DFT results

formula; space group; functional; result
AgAlTi2O6; P31m; DFT (r2SCAN); "cell volume (60 atoms) 640.2 Å³; volume per atom 10.67 Å³"
HfTiNbRuN4; P2/m; DFT (PBE); "unit cell volume 85.50 Å³; number of atoms in the cell 8"
orthorhombic CoNi7B4; Cmm2; DFT (PBEsol); cell volume (24 atoms) 203.2 Å³
tetragonal K2ICl; P4/mmm; DFT (r2SCAN); "cell volume V 132.9 Å³; number of formula units Z 1"
L12 PdAu3; Pm-3m; PET-MAD (a learned potential that was trained on r²SCAN), at its own relaxed structure and not DFT's; "unit-cell volume 68.32 Å³; number of atoms in the cell 4"
Sn2SiGe3; Cm; PET-OMAD-S (machine-learned potential); "conventional cell volume 310.7 Å³; number of atoms in the cell 12"
orthorhombic Sn2Si2CGe3; Amm2; GFN1-xTB (tight binding); "conventional cell volume 350.0 Å³; number of formula units Z 2; volume per atom 21.87 Å³"
triclinic Hg2SnGeAsP3; P1; PET-MAD-S 1.6 (machine-learned potential); unit cell volume (8 atoms) 196.8 Å³
tetragonal ScPtSn2; P4/mmm; MACE-MPA-0 (machine-learned potential); cell volume V (Z = 1) 81.99 Å³
tetragonal RbZn2Al2; I4/mmm; DFT (PBEsol); "conventional cell volume (10 atoms) 225.3 Å³; volume per atom 22.53 Å³"
monoclinic In2Ga2SbBi3; Pm; optB88-vdW; volume of the conventional unit cell (8 atoms) 242.1 Å³
orthorhombic Ba4SSe3; Pmmm; DFT (PBEsol); "volume of the conventional unit cell 274.1 Å³; number of formula units Z 1"
cubic KTaO3; -; hybrid DFT (HSE06); "cell volume V 63.35 Å³; number of atoms in the cell 5"
tetragonal BaSrIn2Al2; P4mm; hybrid DFT (HSE06); "volume of the conventional unit cell 181.3 Å³; number of formula units Z 1"
cubic HfFeIrAl; F-43m; hybrid DFT (HSE06); unit-cell volume (Z = 4) 230.8 Å³
tetragonal YCu5Te; P4/mmm; WC; "unit cell volume 119.8 Å³; number of atoms in the cell 7"
monoclinic Y2NiSi2; C2/m; DFT (r2SCAN); volume of the unit cell (Z = 4) 378.0 Å³
cubic NbIrZn2; F-43m; DFT (r2SCAN); unit cell volume (Z = 4) 237.0 Å³
ZnSc2InN; P4/mmm; N12; "unit cell volume (5 atoms) 81.62 Å³; volume per atom 16.32 Å³"
Nb5Sb; Cmmm; DFT (r2SCAN); "unit cell volume 221.9 Å³; number of atoms in the cell 12; volume per atom 18.49 Å³"
YTi2Ga2; I4/mmm; PET-OMat-S (machine-learned potential); "cell volume 198.2 Å³; number of atoms in the cell 10"
orthorhombic K3NiCrO4; Cmcm; PBE+U; "volume of the unit cell 626.0 Å³; number of formula units Z 4"
NiP2TiSe6; C2; vdW-DF-C09; unit cell volume (Z = 2) 444.0 Å³
cubic MgIn2Se4; Fd-3m; DFT (PBEsol); unit cell volume (56 atoms) 1440 Å³
rock salt HfB; Fm-3m; DFT (PBE); "unit-cell volume 113.6 Å³; number of atoms in the cell 8"
defect chalcopyrite HgGa2S4; -; BLYP; "volume of the unit cell 356.3 Å³; number of atoms in the cell 14"
orthorhombic In3BrCl2; Cmcm; rev-vdW-DF2; "cell volume V 724.1 Å³; number of atoms in the cell 24"
orthorhombic In4GaP4Sb; Imm2; r²SCAN+SOC; "volume of the conventional unit cell 524.9 Å³; number of formula units Z 2"
trigonal KTlRhF6; P312; DFT (r2SCAN); "unit cell volume 164.4 Å³; number of formula units Z 1"
monoclinic SnGeS3; P21/c; hybrid DFT (HSE06); conventional cell volume (20 atoms) 556.2 Å³
tetragonal GdCuSi; P4/nmm; DFT (PBEsol); "unit-cell volume 108.9 Å³; number of atoms in the cell 6"
AlSiO3; P-31m; PBE0; cell volume (Z = 2) 107.3 Å³